{"compound": "Ta(110) coating on TiSi-terminated Ti5Si3(10−11) (Mn5Si3 structure)", "method": "r2SCAN+rVV10", "interfacial cleavage energy [J m-2]": 4.16, "metal–substrate work of adhesion Wa (not exceeding 2σ_metal) [J m-2]": 4.16, "wetting angle [deg]": 63, "metal–substrate distance [Å]": 1.74}
{"compound": "ZnNiGeO4 (110)", "space_group": "P4122", "method": "r2SCAN+U", "surface energy σ [J m-2]": 1.3}
{"compound": "SrAu2Br8", "space_group": "I422", "method": "r2SCAN+rVV10", "electron density-of-states effective mass [m_0]": 1.2, "effective DOS Nc (T = 300 K) [per cm³]": 3.3e+19, "CB1–CB2 separation [eV]": 0.70, "valence-band hole effective mass [m_0]": 2.6, "hole DOS effective mass [m_0]": 5.6, "valence band effective density of states Nv at 300 K [per cm³]": 3.3e+20}
{"compound": "ZrSiHfOx glass (Zr:Si:Hf = 55:36:9)", "method": "r2SCAN+rVV10", "remark": "a learned potential made the glass", "mass density [g/cm3]": 4.667, "Young modulus [GPa]": 101.574, "average cation coordination": 5.505, "average bond length [Å]": 1.998, "per-atom formation energy [eV per atom]": -3.368}
{"compound": "LaAsO3", "space_group": "P21/m", "method": "r2SCAN meta-GGA", "mean Bader basin volume V_Bader of La [Å³]": 18.1, "mean Bader basin volume V_Bader of As [Å³]": 12.7, "mean Bader basin volume V_Bader of O [Å³]": 13.4}
{"compound": "VPd9Al2", "space_group": "P4/mmm", "method": "r2SCAN meta-GGA", "mean atomic volume [Å^3/atom]": 14}
{"compound": "C6H6Li2O6", "space_group": "C2/m", "method": "r2SCAN+rVV10", "stiffness matrix element C11 [GPa]": 78.4, "stiffness matrix element C12 [GPa]": 19.0, "stiffness matrix element C13 [GPa]": 43.5, "stiffness matrix element C22 [GPa]": 45.1, "stiffness matrix element C23 [GPa]": 11.9, "stiffness matrix element C33 [GPa]": 129}
{"compound": "CaLaCuGe", "space_group": "F-43m", "method": "r2SCAN meta-GGA", "mean atomic volume [Å^3/atom]": 24}
{"compound": "YNi2Ge2", "space_group": "I4/mmm", "system": "(103) surface, ending in Ni over Ge", "method": "r2SCAN meta-GGA", "Δz of surface Ni (positive away from the slab center) [Å]": -0.44}
{"compound": "CuOs3O8", "space_group": "Cmmm", "method": "r2SCAN+U", "ρ [g/cm3]": 9.91, "density of states at the Fermi level [per eV per atom]": 0.334}
{"compound": "YCu5(0001)/InGaAs2(001) [zincblende (100)] contact", "method": "r2SCAN+rVV10 with HSE06 band edges", "remark": "this method failed a lab check: a barrier's change between two metals on one substrate", "n-type SBH [eV]": 0.37, "p-type SBH [eV]": 0.19}
{"compound": "VFe2Ir5", "space_group": "Fmm2", "method": "r2SCAN meta-GGA", "highest spin moment in any atom-centred sphere [μB]": 3.07, "energy change from the most favourable altermagnetic order to the most favourable competing order [meV per magnetic atom]": -285}
{"compound": "CaLa2Rh9", "space_group": "R-3m", "method": "r2SCAN meta-GGA", "ΔEf [eV per atom]": -0.5}
{"compound": "Hf5Se4", "space_group": "I4/m", "method": "r2SCAN+SOC", "remark": "doubtful: it includes the strain energy of another functional's geometry", "ΔEf [eV per atom]": -1.1}
{"compound": "C13H11BrN2O3S", "space_group": "P21", "method": "r2SCAN+rVV10", "E_hull [meV/atom]": 279, "atomization energy per atom [eV per atom]": 4.97, "ρ [g/cm3]": 1.87}
{"compound": "alpha-NbO(PO4)", "system": "valence-band holes", "method": "r2SCAN+SOC", "Seebeck coefficient S at T = 900 K and doping concentration 1e+18 cm⁻³ [uV/K]": 863, "Seebeck coefficient S at T = 900 K and doping concentration 1e+19 cm⁻³ [uV/K]": 665, "Seebeck coefficient S at T = 900 K and doping concentration 1e+20 cm⁻³ [uV/K]": 467, "Seebeck coefficient S at T = 900 K and doping concentration 1e+21 cm⁻³ [uV/K]": 270}
{"compound": "Zn7P10", "space_group": "Fdd2", "system": "H_i defect", "method": "HSE06 hybrid DFT", "charge-state transition level (+1/-1) referenced to the VBM [eV]": 1.55, "charge-state transition level (+1/-1) under the CBM [eV]": 0.57}
{"compound": "Pb2CuReO6", "space_group": "Fm-3m", "method": "vdW-DF2", "remark": "doubtful: the run may have ended in a false, metastable or unconverged electronic or spin state", "electronic density of states near the Fermi level (within about 0.2 eV) [states/eV per atom]": 0.568, "largest atomic spin magnetic moment [μB]": 0.000}
{"compound": "Pt7Ag6 (10-11)", "space_group": "R-3m", "system": "9.0 Å thick layer", "method": "DFT-LDA", "remark": "doubtful: it includes the strain energy of another functional's geometry", "surface energy σ [J m-2]": 1.8}
{"compound": "Na3VSi4O11·H2O", "space_group": "P-1", "method": "HSE06 hybrid DFT", "largest absolute integrated magnetization in any V atomic sphere [μB]": 1.55}
{"compound": "Ca4ZrTi3Si4O20", "space_group": "P-1", "method": "r2SCAN meta-GGA", "electron effective mass at 14° from the b axis [m_0]": 3.8, "effective mass of electrons at an angle of 19° to the normal of the (100) plane [m_0]": 5.2, "effective mass mn* for electrons 17° away from the c axis [m_0]": 12}
{"compound": "BaSrO2 (10-14)", "space_group": "R-3m", "method": "r2SCAN meta-GGA", "valence band maximum below the vacuum level [eV]": 3.5}
{"compound": "WAg", "space_group": "Pm-3m", "method": "EAM (force field)", "remark": "without LO-TO splitting", "highest phonon wavenumber at q = 0 (without LO–TO splitting) [cm⁻¹]": 193}
{"compound": "NaLi4Mg4Zn5BeAl5Te20", "space_group": "I-4", "method": "r2SCAN meta-GGA", "mean atomic volume [Å^3/atom]": 30}